Computed values

At the PBEsol level, Zr₂ZnN (space group Cmcm) shows a superconducting coherence length in the clean limit of 63 nm, a twice the first moment of the Eliashberg function α²F(ω) of 464 meV², a relative spread of the superconducting gap Δ_k across the Fermi surface of 54 %, a London magnetic penetration depth of the defect-free crystal of 84 nm and an ω_ln of 16.6 meV. At the r2SCAN level, NaAuF4 (space group I4/mcm) shows a high-frequency dielectric constant ε_∞ (r2SCAN) of 2.48. According to r2SCAN+rVV10, LiCl₃ (space group C2/m) has a mass per unit volume of 2.21 g/cm³ and a cohesive energy E_c of 2.49 eV/atom. According to r2SCAN, Ca₂TiGeO₆ (space group P2₁/c) has a high-frequency dielectric constant of 4.76, a frequency of the lowest Γ-point optical mode of 106 1/cm, a highest zone-centre vibrational frequency including the LO shift of 824 1/cm, a lowest polar phonon frequency of 106 1/cm and a static birefringence Δn(0) of 2.06. According to r2SCAN, RbClF2 (space group R-3m) has a mass per unit volume of 2.55 g/cm³ and a cohesive energy E_c of 2.76 eV/atom. At the r2SCAN+rVV10, harmonic level, Ca2Si (space group Fm-3m) shows a lowest zone-center optical phonon frequency from r2SCAN (imaginary modes shown as negative) of 196 1/cm, a highest optical phonon frequency at the Gamma point calculated with r2SCAN without LO/TO splitting of 230 1/cm, a DFT (r2SCAN) frequency of the lowest-lying period-doubling lattice mode (imaginary taken as negative) of 81 1/cm, a wavenumber of the largest imaginary mode at the r²SCAN level (written as negative, 0 if absent) of 0 1/cm, a maximum phonon energy ħω_max (r²SCAN) of 295 1/cm and an average phonon frequency (r2SCAN) of 178 1/cm. At the r2SCAN level, CdPdF₄ (space group I4/mcm) shows a bulk elastic modulus of 103 GPa. According to r2SCAN+D4, Si2IBr (space group P3m1) has an enthalpy of formation of -0.3 eV/atom. At the r2SCAN+U level, Lu₂CoTcO₆ (space group P2₁/m) shows a mass per unit volume of 8.88 g/cm³ and a decomposition energy (negative if stable) of 24 meV atom⁻¹. At the PBEsol, at 300 K with vibrations level, niobium diboride (space group R-3m) shows a PBEsol volume at 300 K including vibrational effects of 9.61 A^3/atom. At the r2SCAN+rVV10 level, ScInTe₂ (space group R-3m) shows a mass per unit volume of 5.72 g/cm³, a decomposition energy (negative if stable) of 21 meV atom⁻¹, a cohesive energy E_c of 3.96 eV/atom and a N(E_F) of 0.13 per eV per atom. According to r2SCAN, Co6Zn (space group R-3) has an enthalpy of formation of 0.0 eV/atom. According to PBE, NaPdF3 (space group Cmcm) has a mass per unit volume of 3.41 g/cm³, a decomposition energy (negative if stable) of 34 meV atom⁻¹ and a cohesive energy E_c of 3.48 eV/atom. According to r2SCAN, SrTi₂OF₅ (space group I4mm) has a volume of 13 A^3/atom. At the the free ion's multiplets level, Er2Se2S (space group Immm) shows an effective magnetic moment of the free f ion at 300 K of 9.6 μ_B. At the r2SCAN+rVV10 level, SrLaON (space group I4₁md) shows a volume of 18 A^3/atom. According to r2SCAN+rVV10, rubidium hexafluoroarsenate (space group R-3m) has a volume of 15 A^3/atom. At the r2SCAN+rVV10 level, cotunnite-type stannous chloride shows a maximum zone-center phonon frequency without the nonanalytic correction of 254 1/cm, a position of the strongest Raman peak of 202 1/cm, a Raman efficiency of the most intense line above 50 cm⁻¹ of 634.4 10⁻⁹ per cm and steradian, a differential Raman cross-section per unit volume summed over all non-LO lines above 50 cm⁻¹ of 2390.6 10⁻⁹ per cm and steradian and a Raman peak area ratio A_strongest/A_total for non-LO modes above 50 cm⁻¹ of 27 %. According to HSE06, matlockite-type strontium fluorochloride (space group P4/nmm) has a computed lowest direct bandgap of 7.34 eV. According to r2SCAN, pentlandite-type Co₉Se₈ has a mass per unit volume of 6.82 g/cm³, a decomposition energy (negative if stable) of 88 meV atom⁻¹, a cohesive energy E_c of 3.89 eV/atom and a N(E_F) of 0.53 per eV per atom. At the PBEsol level, AlCu₃ (space group P-6m2) (remark: doubtful) shows an electron-phonon coupling strength λ of 0.166. Experimentally, unstrained ZnO (zinc-blende, F-43m) has a = 4.47 Å. Experimentally, unstrained ZnO (zincite, P63mc) has a density of 5.6 g/cm³. According to PBEsol, zinc-blende ZnO (+4.5% biaxial strain in the (111) plane) has an a-axis length of 4.642 angstrom, a mass per unit volume of 5.428 g/cm³, a ⟨d_NN⟩ of 1.990 angstrom, a smallest first-neighbour distance of oxygen of 1.990 angstrom, a longest O–neighbour distance in the first coordination sphere of 2.019 angstrom and a strain component in the direction normal to (111) of -3.746 %. At the PBEsol level, cubic VFeSb (at 4 GPa) (remark: without LO-TO splitting) shows a maximum zone-center phonon frequency (no LO-TO splitting) of 294 1/cm. According to MACE-MPA-0 (machine-learned potential), ordered Ge₀.₅Si₀.₅O₂ (space group I-4) has a volume of 16 A^3/atom. At the r2SCAN+rVV10 level, Pd₃H₄ (space group Fm-3m) shows a magnetic moment per atom of 0.0 Bohr magnetons per atom. According to r2SCAN+U, Pb₂CrWO₆ (space group I4mm) has a decomposition energy (negative if stable) of 75 meV atom⁻¹. At the r2SCAN level, HoNiGe3 (space group Cmmm) (remark: 4f moments left out) shows a magnetic moment per atom of 0.0 Bohr magnetons per atom. According to PBE, In4Sb3As (space group P-43m) has a mixing energy relative to InAs and InSb in the F-43m structure of 14.84 meV atom⁻¹. At the r2SCAN level, CuNI (space group Pnnm) shows a magnetic moment per atom of 0.0 Bohr magnetons per atom. At the r2SCANh level, Tl₂PtS₂ (space group Pbam) shows a magnetic moment per atom of 0.0 Bohr magnetons per atom. At the r2SCAN level, LiAsP₂O₇ (space group P2₁) shows a magnetic moment per atom of 0.0 Bohr magnetons per atom. According to PBE, Co2C (space group P42/mnm) has a maximum local magnetic moment of 0.22 μ_B, a saturation magnetic polarisation J_s of 0.18 T, an absolute value of the spin polarization at E_F of 49 % and a lowest energy among non-FM spin configurations, referenced to FM of 3 meV per magnetic atom.